DFT results

[DD-RSH-CAM] Al₅C₃N (P6₃/mmc), C_N (remark: further charges may be stable): transition level above valence band (0/-1) = 0.70 eV, transition level below conduction band (0/-1) = 1.87 eV
[RS-DDH] H₂LaO₄Yb (Pm), under biaxial strain of -1.6% in the (100) plane: onset of strong absorption (10 per μm) = 7.197 eV, reflectance at 589 nm = 8.450 %, refractive index at 589 nm = 1.820, extinction coefficient at 589 nm = 0.000, refractive index at 193 nm = 2.119, extinction coefficient at 193 nm = 0.005
[r2SCAN meta-GGA] La₃Mg₂O₉Ta (P2₁/c): mean Bader basin volume (La) = 17.8 Å³, mean Bader basin volume (Mg) = 4.5 Å³, mean Bader basin volume (Ta) = 8.8 Å³, mean Bader basin volume (O) = 13.3 Å³
[r2SCAN meta-GGA] PbSO3F4 (P213): energy of formation = -1.60 eV per atom
[r2SCAN meta-GGA] As₂CaCs₃O₈ (C2/m): theoretical band gap = 0.69 eV
[r2SCAN meta-GGA] BLi₃S₃ (Pnma): electron Frohlich coupling = 2.70, electron polaron binding = 147 meV, electron polaron mass = 2.8 m_e, hole Frohlich coupling = 2.74, hole polaron binding = 148 meV, hole polaron mass = 2.8 m_e
[r2SCAN meta-GGA] Ge₂IrLaRh (I4̄m2): electrons per atom (filled shells, La 5d) = 2.1, band centre from the Fermi level (filled shells, La 5d) = -2.96 eV, electrons per atom (filled shells, La 4f) = 0.2, band centre from the Fermi level (filled shells, La 4f) = -2.18 eV, electrons per atom (filled shells, Rh 4d) = 8.3, band centre from the Fermi level (filled shells, Rh 4d) = -3.15 eV
[r2SCAN+rVV10] hexagonal Mg (0001) deposited on rhombohedral CdCl₂ (0001) (remark: this method failed a lab check: work of separation): work of separation = 0.167 J/m²
[HSE06 hybrid DFT] Ca₂MnMo₇NaO₃₂Sr₅ (P4̄): theoretical band gap with spin-orbit coupling = 2.40 eV
[r2SCAN meta-GGA] AgAtCa₂O₆ (R3): nearest neighbours (At–O) = 2.03 Å, nearest neighbours (Ag–O) = 2.29 Å, nearest neighbours (Ca–O) = 2.30 Å
[PET-OMat-S+D3(BJ) (machine-learned potential)] In2AlP3 (Cm): volume = 23.6 Å³ per atom
[G0W0+BSE] CoLiO₆Si₂ (R3): energy of the lowest bright exciton = 5.150 eV
[r2SCAN meta-GGA] In5AlN4P2 (P3m1), +2% uniaxial strain along [11-20], other dimensions held: mean distance to the nearest neighbour = 2.173 Å, shortest distance from N to its first shell of neighbours = 1.856 Å, longest distance from N to its first shell of neighbours = 2.236 Å
[r2SCAN meta-GGA] NiRhTaZn (I4̄m2): theoretical band gap with spin-orbit coupling = 0.00 eV
[r2SCAN meta-GGA] tetragonal BCr₂: shear modulus = 205 GPa, Young's modulus = 506 GPa
[r2SCAN meta-GGA] Sr2InGa2 (C2/m): resistivity times mean free path along worst axis = 61.0 ×10⁻¹⁶ Ω m²
[HSE06 hybrid DFT] GaN₈Sc₅Y₂ (C222), V_Sc⁰ (site 1 of 4), 32-atom supercell, elemental reference states (remark: doubtful: it includes the strain energy of another functional's geometry): defect formation energy = 10.22 eV
[r2SCAN meta-GGA] Ba₄LiO₁₂Sb₃ (Im3̄m): electronic permittivity = 4.06, ionic permittivity = 20.5, refractive index = 2.01, birefringence = 0.000, reflectance below the gap = 0.113, electronic polarisability = 33.7 Å³ per formula unit
[r2SCAN meta-GGA] CaPd₂Zn₂ (I4/mmm): shear modulus = 28.0 GPa, Young's modulus = 76.1 GPa, Poisson ratio = 0.36, density = 6.89 g/cm³, hydrostatic bulk modulus = 86.5 GPa, universal anisotropy index = 0.12
[GGA-PBEsol] Ba2SrSnO (P4/mmm): volume = 29.8 Å³ per atom
[r2SCAN+U] NaNi(SO4)F·2H2O (P21/m): mean phonon frequency (Na) = 166 cm-1, mean phonon frequency (Ni) = 225 cm-1, mean phonon frequency (H) = 1713 cm-1, mean phonon frequency (S) = 677 cm-1, mean phonon frequency (O) = 482 cm-1, mean phonon frequency (F) = 299 cm-1
[r2SCAN meta-GGA] In₃Pt (Pnma): states at Fermi level with spin-orbit coupling = 0.29 per eV per atom
[HSE06 hybrid DFT] F as an interstitial at the interface of NiSi(100) on Si(111), 1.3×10¹⁴ per cm² (remark: another sort of site lies lower; the contact is strongly strained; an idealized interface; the same calculation in r2SCAN failed its lab check): segregation energy (from the interior of Si) = -1.35 eV, segregation energy (from the interior of NiSi) = -2.93 eV, partition energy (inside NiSi less inside Si) = 1.58 eV
[r2SCAN meta-GGA] Co4Ge (R-3m), (11-20) surface: surface energy = 1.83 J/m²
[r2SCAN+rVV10] KLiCe2Se4 (Cmcm): electron mass (along a) = 0.61 m_e, electron mass (along b) = 0.95 m_e, electron mass (along c) = 4.0 m_e
[r2SCAN meta-GGA] Ni₃RhTi₃ (P6₃/m): resistivity times mean free path along worst axis = 27.7 ×10⁻¹⁶ Ω m²
[r2SCAN meta-GGA] Nb₂O₃ (C2/c): shear modulus = 113 GPa, Young's modulus = 292 GPa, Poisson ratio = 0.29, density = 6.87 g/cm³, hydrostatic bulk modulus = 229 GPa, universal anisotropy index = 0.64
[HSE06 hybrid DFT] Mo₅NbTa₂ (C2/m): energy of formation = -0.11 eV per atom
[r2SCAN meta-GGA] Al₂C₂Cr₃Ta (P3m1): volume = 12.2 Å³ per atom
[r2SCAN meta-GGA] BeZnSn2As4 (I-4): electrons per atom (filled shells, Zn 3d) = 10, band centre from the valence band top (filled shells, Zn 3d) = -6.98 eV, electrons per atom (filled shells, Sn 5s) = 1.3, band centre from the valence band top (filled shells, Sn 5s) = -7.96 eV, electrons per atom (filled shells, Sn 5p) = 2.2, electrons per atom (filled shells, As 4s) = 1.6
[GGA-PBEsol] Ag₂GeSTe₂ (Cmc2₁), at a pressure of 3 GPa: lowest optical phonon at the zone centre (negative if imaginary) = 17.76 cm⁻¹
[GGA-PBEsol] Sr2Zn4AlGaGe2 (Amm2) (remark: doubtful: it relaxed to a cell whose proportions differ from the given one's by over 8%): energy of formation = -0.38 eV per atom